Crystal  Space group  Case  Functional  Remark  Result
Ag4In3  No. 107  -  r²SCAN  -  energy of formation 0.02 eV per atom
Y2FeC  Immm  spins alternating (110) planes  LDA  -  net moment 0.00 μB per atom
KVO(AsO4)  No. 33  -  r²SCAN+U  -  magnetisation 0.10 T
Yb2Tl  No. 62  -  r²SCAN  -  unscreened plasma energy of free electrons 1.58 eV; least unscreened plasma energy over polarisations 1.32 eV; lowest plasmon 11.08 eV; plasmonic quality −ε1/ε2 at 633 nm 0.14; sunlight absorbed by an opaque piece 44 %; daylight through a 10 nm film 26 %
Li3CoMn2O6  No. 5  -  r²SCAN+U  -  volume 8.9 Å³ per atom
GdScO3  No. 185  -  r²SCAN  the magnetic order is undecided  net moment 0.47 μB per atom
Fr2BaP2O6  No. 166  -  r²SCAN  -  mean electron mass 0.49 electron masses
Li3FeAl2O6  No. 12  -  HSE06 with independent particles  -  Abbe number on HSE06's bands 36.0; electronic permittivity by independent particles on HSE06's bands 3.23; absorption coefficient at 193 nm on HSE06's bands 34.10 per μm
In7AlSb8  No. 216  (331) surface  r²SCAN+rVV10  may be polar  surface energy 0.69 J/m²
Y2Ag3MgSe6  No. 12  -  r²SCAN  -  absorption of a small sphere in water (400 to 700 nm) 3.0 μm²/μm³; absorption of a small sphere in water (700 to 1350 nm) 9.3 μm²/μm³
ScIrF6  R-3  electrons  r²SCAN + SOC  -  Seebeck coefficient at 300 K (doping 1e+18 per cm³) -738 μV/K; Seebeck coefficient at 300 K (doping 1e+19 per cm³) -540 μV/K; Seebeck coefficient at 300 K (doping 1e+20 per cm³) -341 μV/K; Seebeck coefficient at 300 K (doping 1e+21 per cm³) -145 μV/K
KNaYF5  No. 15  -  r²SCAN  -  mean Bader basin volume (K) 21.8 Å³; mean Bader basin volume (Na) 9.0 Å³; mean Bader basin volume (Y) 12.4 Å³; mean Bader basin volume (F) 19.6 Å³
C13H10O4S2  No. 11  -  HSE  -  calculated least direct gap 3.06 eV; calculated band gap with spin-orbit coupling 3.06 eV
Na2PbNp3S8  No. 160  -  r²SCAN+rVV10  -  sizes of spin moments (with spin-orbit coupling, Np) 2.76 μB
Ti3CrAl2  No. 65  -  r²SCAN  -  elastic constant (C44) 97.0 GPa; elastic constant (C55) 95.0 GPa; elastic constant (C66) 36.7 GPa
CaY2Ge4O12  No. 67  600 K  r²SCAN  -  cubic forces at classical thermal displacements percent of harmonic 21; four phonon percent of heat carrying phonons scattering 11; tunnelling percent of conductivity 40
RuIn3  No. 136  (001) surface, outermost layer a half layer of In, subsurface RuIn, from the bulk band edges  HSE  -  surface ionization energy 4.45 eV
MgScV2N  No. 123  -  HSE  -  volume 14.0 Å³ per atom
EuAl2  No. 227  -  r²SCAN  -  elastic constant (C11) 127 GPa; elastic constant (C12) 27.5 GPa; elastic constant (C44) 47.2 GPa
Ag3RhHfO5  No. 36  -  r²SCAN  -  net moment 0.00 μB per atom
KLaS2  No. 166  V_K center  r²SCAN+rVV10 with HSE06 band edges  further charges may be stable  emission width at 300 K (electron capture at charge 0) 0.41 eV
SnO  Pmn21  interstitial H  r²SCAN+rVV10 with HSE06 band edges  -  emission width at 300 K (hole capture at charge -1) 0.40 eV
HfTi2Ge  No. 63  -  r²SCAN  -  largest spin moment within a sphere 0.62 μB
Ba3Cu3Zn8  Immm  -  r²SCAN  -  absorption of a small sphere in water (400 to 700 nm) 22 μm²/μm³; absorption of a small sphere in water (700 to 1350 nm) 6.4 μm²/μm³
C10H10Br4  No. 14  -  r²SCAN+rVV10  -  mean electron mass 1.00 electron masses
SrGeRuO5  No. 15  99Ru Mössbauer parameters  r²SCAN  -  isomer shift against Ru metal (Ru) -0.31 mm/s; quadrupole coupling (Ru) 0.41 mm/s; field gradient Vzz (Ru) 5.27 ×10²¹ V/m²; field gradient's asymmetry (Ru) 0.31
B2N2Se  P1  -  diffusion Monte Carlo on cohesion (with LDA's fixed nodes)  -  cohesive energy by diffusion Monte Carlo 5.94 eV per atom
HgZn2Se3  No. 9  (010) surface  r²SCAN+rVV10  -  surface ionization energy 5.81 eV
Co2FeO4  No. 74  -  HSE  -  calculated least direct gap 2.56 eV
TaOsAs  No. 216  -  r²SCAN  -  density 13.81 g/cm³; energy above competing phases 68 meV/atom; cohesive energy 6.67 eV/atom; states at Fermi level 0.01 per eV per atom
Ac3CmZr4O14  R-3m  -  r²SCAN  -  nearest neighbours (Zr–O) 2.11 Å; nearest neighbours (Cm–O) 2.25 Å; nearest neighbours (Ac–O) 2.41 Å
GeF4  No. 15  -  r²SCAN+D3(BJ)  -  calculated band gap 6.29 eV